Simulation summary

r2SCAN+rVV10 with HSE06 band edges gives interstitial H in barium magnesium bismuth fluoride (BaMgBiF) (P4/nmm) (remark: further charges may be stable) an E(1−/1+) - E_VBM of 0.41 eV and an E_CBM - E(1−/1+) of 1.09 eV.
hybrid DFT (HSE06) gives N on Si's site in BaSi6ON8 (Imm2) (site 8e at 0.2 0.34 0.97) (remark: further charges may be stable) an E(0/1+) - E_VBM of 1.22 eV, an E_CBM - E(0/1+) of 4.40 eV, an E(1−/0) - E_VBM of 1.35 eV, an E_CBM - E(1−/0) of 4.27 eV, an E(2−/1−) - E_VBM of 2.96 eV and an E_CBM - E(2−/1−) of 2.67 eV.
DD-RSH-CAM gives O vacancy in ZnGa2O4 (Imma) (site 8h at 0 0.01 0.24) (remark: further charges may be stable) an E(1+/2+) - E_VBM of 3.38 eV, an E_CBM - E(1+/2+) of 1.49 eV, an E(0/1+) - E_VBM of 3.42 eV and an E_CBM - E(0/1+) of 1.45 eV.
r2SCAN with HSE06 band edges predicts that F replacing O in BaO9Te4 (C2/c) (at (0.01, 0.5, 0.06), Wyckoff 8f) (remark: further charges may be stable) has an E(1−/1+) - E_VBM of 2.67 eV and an E_CBM - E(1−/1+) of 1.63 eV.
hybrid DFT (HSE06) predicts that the Mg–C complex (Mg_Al–C_Al) in alpha-aluminum oxide has an E(2+/3+) - E_VBM of 0.08 eV, an E_CBM - E(2+/3+) of 8.03 eV, an E(1+/2+) - E_VBM of 0.57 eV, an E_CBM - E(1+/2+) of 7.54 eV, an E(0/1+) - E_VBM of 0.98 eV and an E_CBM - E(0/1+) of 7.12 eV.
hybrid DFT (HSE06) gives F vacancy in CaSnF6 (Fm-3m) an E(0/1+) - E_VBM of 5.27 eV, an E_CBM - E(0/1+) of 2.82 eV, an E(1−/0) - E_VBM of 6.27 eV and an E_CBM - E(1−/0) of 1.83 eV.
r2SCAN+rVV10 with HSE06 band edges gives Mg replacing Ga in indium gallium phosphide (In7GaP8) (F-43m) an E(1−/0) - E_VBM of 0.05 eV and an E_CBM - E(1−/0) of 1.36 eV.
hybrid DFT (HSE06) predicts that Cd replacing Al in non-crystalline Al0.25Hf0.125O0.625 (⟨…⟩ over sites) (remark: this method failed its lab check; a learned potential made the glass; the carrier often lies away from the defect) has an E(1−/0) - E_VBM of 1.00 eV and an E_CBM - E(1−/0) of 4.74 eV.
hybrid DFT (HSE06) gives N on the Ga site in gallium aluminum nitride (Ga2AlN3) (Imm2) an E(2−/1−) - E_VBM of 3.63 eV and an E_CBM - E(2−/1−) of 0.14 eV.
hybrid DFT (HSE06) gives Mn replacing Sn in Cd2P4SiSn (I-4) an E(0/1+) - E_VBM of 0.03 eV, an E_CBM - E(0/1+) of 1.92 eV, an E(1−/0) - E_VBM of 0.52 eV, an E_CBM - E(1−/0) of 1.43 eV, an E(2−/1−) - E_VBM of 0.90 eV and an E_CBM - E(2−/1−) of 1.05 eV.
DD-RSH-CAM gives Mg replacing Al in gallium aluminum phosphide (Ga7AlP8) (F-43m) an E(1−/0) - E_VBM of 0.07 eV and an E_CBM - E(1−/0) of 2.27 eV.
DD-RSH-CAM gives P replacing Si in β-lutetium pyrosilicate an E(1−/1+) - E_VBM of 7.09 eV and an E_CBM - E(1−/1+) of 1.45 eV.
r2SCAN with HSE06 band edges gives a vacancy on the O sublattice in scheelite-type calcium selenate (remark: further charges may be stable) an E(0/2+) - E_VBM of 1.61 eV and an E_CBM - E(0/2+) of 4.17 eV.
hybrid DFT (HSE06) predicts that N replacing O in rubidium thorium molybdenum oxide (Rb4ThMo4O16) (C2/c) (at (0.06, 0.44, 0.37), Wyckoff 8f) has an E(2+/3+) - E_VBM of 0.28 eV, an E_CBM - E(2+/3+) of 4.87 eV, an E(1+/2+) - E_VBM of 1.30 eV, an E_CBM - E(1+/2+) of 3.84 eV, an E(1−/1+) - E_VBM of 2.22 eV and an E_CBM - E(1−/1+) of 2.92 eV.
hybrid DFT (HSE06) gives interstitial Ti in cubic SrTiO3 (Pm-3m) (remark: The perfect crystal gains by a distortion that a defect or a carrier set off in the larger supercell, so it is probably unstable at 0 K, and these numbers are for the undistorted form) an E(3+/4+) - E_VBM of 2.53 eV and an E_CBM - E(3+/4+) of 0.81 eV.
hybrid DFT (HSE06) predicts that the vacancy–Zn complex (V_Ga–Zn_Ga) in InGaZnO4 (IGZO) (P2/m) (alloy with ordered site occupancy) (remark: Zn_Ga–v_Ga(+1) can rearrange into a lower defect; the host may rearrange around Zn_Ga–v_Ga(+1); the host may rearrange around Zn_Ga–v_Ga(0)) has an E(0/1+) - E_VBM of 0.41 eV and an E_CBM - E(0/1+) of 2.57 eV.